Calculated properties

Within r2SCAN+U, Ag2CuMnO4 in P2/m, no. 10 (evaluated at temperature T = 600 K) is found to have a 50% thermal conductivity accumulation frequency of 109 1/cm and a 90% thermal conductivity accumulation frequency of 308 1/cm.
BiInS in C2/m, no. 12 (evaluated at temperature T = 600 K) was studied in r2SCAN+rVV10, where its 50% thermal conductivity accumulation frequency equals 27 1/cm and its 90% thermal conductivity accumulation frequency equals 84 1/cm.